NbW (Fd-3m) (-1% uniaxial strain along [001]) was studied in DFT-r2SCAN, where its frequency of the lowest Γ-point optical mode (negative values denote imaginary frequencies) equals 170.9 cm⁻¹.

Within OFR2, CrTiCN (R3m) (at 7.5 GPa) is found to have a magnetic moment per atom of 0.5 μB per atom.